Calculated properties

According to DFT-r2SCAN, Ag3CsSe2 (C2/m) has a conventional cell volume of 634.6 Å³, a number of atoms in the cell of 24 and a volume per atom of 26.44 Å³.

At the r2SCAN+rVV10 level, C11H10N2O3 (P-1) shows a conventional cell volume of 477.4 Å³, a number of atoms in the cell of 52 and a volume per atom of 9.180 Å³.